First-principles data

- tetragonal Mo₂W₅Nb in P4₂/mmc: DFT (PBEsol) bulk elastic modulus 296 GPa